Computed values

PbNb2S6 [P-31m, No. 162] (using the PbRu2S6 cell parameters) was studied in PBEsol+DMFT, where its Sommerfeld constant equals 17.262 mJ/(mol K²). Ba2NbWN5 [Cmc21] was studied in DFT (r2SCAN), where its CV at 50 K equals 45.9 J/(mol K), its CV at 100 K equals 90.9 J/(mol K), its CV at 200 K equals 144.9 J/(mol K), its CV at 298 K equals 174.6 J/(mol K), its CV at 600 K equals 207.9 J/(mol K) and its CV at 1000 K equals 217.8 J/(mol K). Within PBEsol+DMFT, ZrTi3Fe2Al6 [R3m, No. 160] is found to have a Sommerfeld constant of 56.16 mJ/(mol K²). HfZrRu2Co8 [P-4m2, No. 115] was studied in PBEsol+DMFT, where its Sommerfeld constant equals 161.3 mJ/(mol K²). ZrTi2Zn9 [R-3m] was studied in DFT (r2SCAN), where its energy above the ground-state hull equals 27 meV per atom, its cohesive energy (E_coh) equals 2.60 eV/atom, its D(EF) equals 0.39 per eV per atom, its band-structure Sommerfeld coefficient γ_band equals 11.2 mJ/(mol K²) and its calculated density equals 7.15 g/cm³. Within r2SCAN+rVV10, amorphous Al56Hf34Ti10 oxide (remark: a learned potential made the glass) is found to have a vibrational entropy at 300 K of 1.92 k_B per atom and a ZPE of 80.8 meV per atom. Within r2SCAN+rVV10, CmBr2Cl6 [P-1, No. 2] is found to have an energy above the ground-state hull of 148 meV per atom, a cohesive energy (E_coh) of 2.77 eV/atom, a D(EF) of 0.53 per eV per atom, a band-structure Sommerfeld coefficient γ_band of 1.50 ×10⁻⁴ k_B/K per atom, a calculated density of 3.80 g/cm³ and a total magnetization of 6.04 μB per formula unit. Within PBEsol+DMFT, Pt4Ni5 [I4/m, No. 87] is found to have a Sommerfeld constant of 73.539 mJ/(mol K²). Within DFT (r2SCAN), CuAlHfS4 [Imma, No. 74] is found to have an entropy of lattice vibrations at 50 K of 19.6 J/(mol K), an entropy of lattice vibrations at 100 K of 60.9 J/(mol K), an entropy of lattice vibrations at 200 K of 139.3 J/(mol K), an entropy of lattice vibrations at 298 K of 198.8 J/(mol K), an entropy of lattice vibrations at 600 K of 313.6 J/(mol K) and an entropy of lattice vibrations at 1000 K of 401.1 J/(mol K). LuRuIn5 [P4/mmm, No. 123] was studied in PBEsol+DMFT, where its Sommerfeld constant equals 6.937 mJ/(mol K²). SrPd2Ge2 [I4/mmm] was studied in PBEsol+DMFT, where its Sommerfeld constant equals 6.270 mJ/(mol K²). Within DFT (r2SCAN), Pd7Pt [Fm-3m, No. 225] is found to have an energy above the ground-state hull of 0.0 meV per atom, a cohesive energy (E_coh) of 4.31 eV/atom, a D(EF) of 1.51 per eV per atom, a band-structure Sommerfeld coefficient γ_band of 28.40 mJ/(mol K²), a calculated density of 12.99 g/cm³ and a ΔHf (incl. SOC) of -0.018 eV/atom. Co2Pt2NiAl5 [Amm2, No. 38] (ε_[010] = -1.2%, uniaxial) was studied in PBEsol+DMFT, where its Sommerfeld constant equals 19.75 mJ/(mol K²). BiNiO3 [Pm-3m, No. 221] was studied in PBEsol+DMFT, where its Sommerfeld constant equals 7.585 mJ/(mol K²). Experimentally, CaGeO3 (triclinic, P-1) has a standard entropy of 87.4 J/(mol K) (298 K). CaGeO3 [Pbca, No. 61] was studied in a learned potential, harmonic, on a structure that the potential relaxed and DFT didn't, where its upper edge divided by lower edge of the lowest-frequency gap in the phonon spectrum computed with a machine-learning force field (1 without a gap) equals 1.28, its zero-point energy from a machine-learned potential equals 71.9 meV per atom and its vibrational entropy at 298 K from a machine-learning potential equals 94.0 J/(mol K). Ag4HfF10 [I4/m] was studied in DFT (r2SCAN), where its energy above the ground-state hull equals 45 meV per atom, its cohesive energy (E_coh) equals 3.95 eV/atom, its D(EF) equals 0.38 per eV per atom, its band-structure Sommerfeld coefficient γ_band equals 13.5 mJ/(mol K²), its calculated density equals 6.63 g/cm³ and its ΔHf (incl. SOC) equals -2.174 eV/atom. Ag2CdO4 [I4_1/a, No. 88] was studied in DFT (r2SCAN), where its entropy of lattice vibrations at 50 K equals 13.3 J/(mol K), its entropy of lattice vibrations at 100 K equals 45.5 J/(mol K), its entropy of lattice vibrations at 200 K equals 107.1 J/(mol K), its entropy of lattice vibrations at 298 K equals 158.2 J/(mol K), its entropy of lattice vibrations at 600 K equals 265.3 J/(mol K) and its entropy of lattice vibrations at 1000 K equals 351.4 J/(mol K). HfZrP2 [P-6m2, No. 187] was studied in DFT (r2SCAN), where its energy above the ground-state hull equals 0.0 meV per atom, its cohesive energy (E_coh) equals 6.20 eV/atom, its D(EF) equals 0.29 per eV per atom, its band-structure Sommerfeld coefficient γ_band equals 2.72 mJ/(mol K²), its calculated density equals 7.51 g/cm³ and its ΔHf (incl. SOC) equals -1.498 eV/atom. Sc2MnNi3 [P6_3/mmc, No. 194] was studied in DFT (r2SCAN), where its energy above the ground-state hull equals 0.0 meV per atom, its cohesive energy (E_coh) equals 4.64 eV/atom, its D(EF) equals 0.53 per eV per atom, its band-structure Sommerfeld coefficient γ_band equals 7.56 mJ/(mol K²) and its calculated density equals 6.26 g/cm³. Within r2SCAN+rVV10, Y6Ge2SbSe3 [C2/m] is found to have an energy above the ground-state hull of 22 meV per atom, a cohesive energy (E_coh) of 5.44 eV/atom, a D(EF) of 0.18 per eV per atom, a band-structure Sommerfeld coefficient γ_band of 5.0 mJ/(mol K²), a calculated density of 5.64 g/cm³ and a ΔHf (incl. SOC) of -1.688 eV/atom. Y4ScSe4 [I4/m, No. 87] was studied in DFT (r2SCAN), where its energy above the ground-state hull equals 78 meV per atom, its cohesive energy (E_coh) equals 5.11 eV/atom, its D(EF) equals 0.57 per eV per atom, its band-structure Sommerfeld coefficient γ_band equals 12.15 mJ/(mol K²) and its calculated density equals 5.34 g/cm³. L10 VPt was studied in PBEsol+DMFT, where its Sommerfeld constant equals 4.434 mJ/(mol K²). In experiments on Cu (Fm-3m), the heat capacity is 24.5 J/(mol K) (300 K). Within r2SCAN, quasi-harmonic to first order, at constant pressure, with the electrons' part, if any, Cu [Fm-3m] is found to have a heat capacity at constant pressure at 300 K (r2SCAN) of 24.4 J/(mol K). HfZrSnC [P6_3mc, No. 186] was studied in DFT (r2SCAN), where its energy above the ground-state hull equals 8 meV per atom, its cohesive energy (E_coh) equals 6.59 eV/atom, its D(EF) equals 0.39 per eV per atom, its band-structure Sommerfeld coefficient γ_band equals 3.72 mJ/(mol K²), its calculated density equals 9.39 g/cm³ and its ΔHf (incl. SOC) equals -0.858 eV/atom.